r²SCAN+U+rVV10 run on CoBr₂·2H₂O in C2/m finished: heat capacity Cv at 50 K = 46.8 J/(mol K), heat capacity Cv at 100 K = 88.2 J/(mol K), heat capacity Cv at 200 K = 130.5 J/(mol K), heat capacity Cv at 298 K = 149.4 J/(mol K), heat capacity Cv at 600 K = 172.8 J/(mol K), heat capacity Cv at 1000 K = 188.1 J/(mol K)
r2SCAN run on Ga7S10 in R32 finished: heat capacity Cv at 50 K = 95 J/(mol K), heat capacity Cv at 100 K = 206 J/(mol K), heat capacity Cv at 200 K = 332 J/(mol K), heat capacity Cv at 298 K = 376 J/(mol K), heat capacity Cv at 600 K = 411 J/(mol K), heat capacity Cv at 1000 K = 420 J/(mol K)
r²SCAN+rVV10 run on AuGaSe₂ in Cc finished: heat capacity Cv at 50 K = 42.0 J/(mol K), heat capacity Cv at 100 K = 69.6 J/(mol K), heat capacity Cv at 200 K = 89.6 J/(mol K), heat capacity Cv at 298 K = 94.8 J/(mol K), heat capacity Cv at 600 K = 98.4 J/(mol K), heat capacity Cv at 1000 K = 99.2 J/(mol K)
r2SCAN run on ilmenite-type LiTaO₃ finished: heat capacity Cv at 50 K = 13.5 J/(mol K), heat capacity Cv at 100 K = 38.0 J/(mol K), heat capacity Cv at 200 K = 74.5 J/(mol K), heat capacity Cv at 298 K = 94.5 J/(mol K), heat capacity Cv at 600 K = 115.0 J/(mol K), heat capacity Cv at 1000 K = 121.0 J/(mol K) [lab value: LiTaO3 (R3c): heat capacity = 102 J/(mol K) (single crystal)]
r²SCAN+rVV10 run on FrLiPo in P4/nmm finished: heat capacity Cv at 50 K = 43.2 J/(mol K), heat capacity Cv at 100 K = 57.3 J/(mol K), heat capacity Cv at 200 K = 68.7 J/(mol K), heat capacity Cv at 298 K = 71.7 J/(mol K), heat capacity Cv at 600 K = 74.1 J/(mol K), heat capacity Cv at 1000 K = 74.4 J/(mol K)
r2SCAN run on CsRb2PdF5 in P4/mbm finished: heat capacity Cv at 50 K = 90.0 J/(mol K), heat capacity Cv at 100 K = 145.8 J/(mol K), heat capacity Cv at 200 K = 188.1 J/(mol K), heat capacity Cv at 298 K = 204.3 J/(mol K), heat capacity Cv at 600 K = 218.7 J/(mol K), heat capacity Cv at 1000 K = 222.3 J/(mol K)
r²SCAN+U run on NiFeO(PO₄) in Pnma finished: heat capacity Cv at 50 K = 15.2 J/(mol K), heat capacity Cv at 100 K = 51.2 J/(mol K), heat capacity Cv at 200 K = 105.6 J/(mol K), heat capacity Cv at 298 K = 136.8 J/(mol K), heat capacity Cv at 600 K = 176.0 J/(mol K), heat capacity Cv at 1000 K = 189.6 J/(mol K)
r2SCAN run on Zn₂SiO₄-I finished: heat capacity Cv at 50 K = 21.0 J/(mol K), heat capacity Cv at 100 K = 53.9 J/(mol K), heat capacity Cv at 200 K = 96.6 J/(mol K), heat capacity Cv at 298 K = 122.5 J/(mol K), heat capacity Cv at 600 K = 156.1 J/(mol K), heat capacity Cv at 1000 K = 167.3 J/(mol K) [lab value: heat capacity = 121.3 J/(mol K) (willemite, 298 K)]